{"formula": "Pb2Hg3SnS6", "sg": "P3m1", "xc": "M06-SX", "remark": "doubtful: the gap is so narrow that the bands may be crossed or inverted", "computed VBM–CBM gap [eV]": 0.12}